Bi₄KS₆ (Cmcm, No. 63) was studied in r2SCAN+rVV10, where its DOS(EF) equals 0.16 per eV per atom.
Ca₂GaRh₃ (R3̄m, No. 166) was studied in r2SCAN, where its bare conduction-electron plasma energy Ep equals 3.93 eV, its smallest eigenvalue of the unscreened plasma frequency tensor equals 3.69 eV, its energy of the lowest plasmon mode equals 8.92 eV, its negative of the ratio of the real to the imaginary part of the permittivity at 633 nm equals 0.26, its total solar absorptance of an opaque surface equals 37 % and its visible transmittance T_vis at a film thickness of 10 nm equals 22 %.
Within r2SCAN, Ba₈N₇Ni₆ (C2/c, No. 15) is found to have a cohesive energy (E_coh) of 4.29 eV/atom and a mass per unit volume of 5.67 g cm⁻³.
Within r2SCAN, F₆ScY (Fm3̄m, No. 225) is found to have a bulk modulus K of 87 GPa.
Mg₂Pt₃RhSi₄ (P4̄m2, No. 115) was studied in r2SCAN, where its ε2^inter(0.5 eV) equals 70, its ε2^inter(0.75 eV) equals 39, its ε2^inter(1 eV) equals 34, its ε2^inter(1.25 eV) equals 25, its ε2^inter(1.5 eV) equals 23 and its ε2^inter(2 eV) equals 19.
Within r2SCAN with HSE06 band edges, Er substituting for Zr in cubic zirconium oxide sulfide (Δμ at the growth limit of lowest defect ΔHf) (remark: further charges may be stable) is found to have a defect formation enthalpy with the Fermi energy at midgap of 0.30 eV.
a crystalline YZrN₂/a-ZrO₂ stack, with 7 O/nm² at the interface was studied in r2SCAN with HSE06 band edges (remark: a learned potential made the glass; doubtful), where its p-SBH equals 4.413 eV.
Within r2SCAN, NiPd₃ (Pmm2, No. 25) is found to have an ε2^inter(3 eV) of 12 and an ε2^inter(5 eV) of 5.4.
B19 AuTi (Pmma, No. 51) was studied in r2SCAN, where its u_rms(Ti) along a at 298 K equals 0.080 Å, its rms vibrational amplitude of Ti in the b direction at 298 K equals 0.084 Å, its rms displacement of Ti along c at 298 K equals 0.076 Å, its u_rms(Au) along a at 298 K equals 0.074 Å, its rms vibrational amplitude of Au in the b direction at 298 K equals 0.082 Å and its rms displacement of Au along c at 298 K equals 0.076 Å.
Within r2SCAN, AuMgO₆Pt₂ (Cmmm, No. 65) is found to have a real part of the relative permittivity at 633 nm of 8.0 and an imaginary part of the relative permittivity at 633 nm of 0.64.
Co₂S₃V (P2₁/m, No. 11) was studied in r2SCAN+rVV10, where its B/G equals 1.46, its longitudinal speed of sound equals 4.13 km/s, its sound velocity vT (shear mode) equals 2.47 km/s, its average speed of sound equals 2.73 km/s, its TD equals 317 K and its minimum phonon thermal conductivity equals 0.77 W/m-K.
F vacancy in Mg2(BO3)F (Pnma) (in the growth that favours it most) was studied in r2SCAN with HSE06 band edges (remark: further charges may be stable), where its defect formation enthalpy with the Fermi energy at midgap equals 1.19 eV.